Calculations on ZrCo<sub>2</sub>Pd (P4/mmm) with DFT (r2SCAN) yield a zirconium site moment of -0.35 Bohr magnetons, a cobalt site moment of 1.36 Bohr magnetons and a palladium site moment of -0.06 Bohr magnetons.